Calculated properties

Crystal & Space group & Method & Result \\
\hline
AcNa$_2$K$_2$O$_4$ & C2/m & r²SCAN & μ_Ac 0.06 μB \\
Co$_5$Fe$_2$ & R$\bar{3}$m & r²SCAN & μ_Fe 2.93 μB \\
K2MnVBr6 & P21/c & r²SCAN+U+rVV10 & μ_Mn 4.56 μB; μ_V 2.63 μB \\
Y2NpPuO8 & P-1 & r²SCAN+U & μ_Np 1.83 μB; μ_Pu 2.92 μB \\
MnSrNa$_2$Br$_6$ & R3 & r²SCAN+U+rVV10 & μ_Mn 4.58 μB \\
MnSe$_2$Br & C2/m & r²SCAN+rVV10 & μ_Mn 3.21 μB; μ_Br 0.03 μB \\
GaScY & P$\bar{6}$2m & r²SCAN & μ_Y 0.23 μB; μ_Sc 0.35 μB \\
NiCuF$_4$ & Cmmm & r²SCAN+U & μ_Cu -0.78 μB; μ_Ni 1.73 μB \\
VCr$_2$Te$_4$ & Cm & r²SCAN & μ_V 2.31 μB \\
MnTi2Te6 & P-3m1 & r²SCAN+rVV10 & μ_Mn 3.53 μB; μ_Ti 0.05 μB \\
Mn3Be2Si4 & C2/c & r²SCAN & μ_Be -0.04 μB \\
NpTl$_3$Cl$_6$ & P2$_1$/c & r²SCAN+rVV10 & μ_Np 3.68 μB \\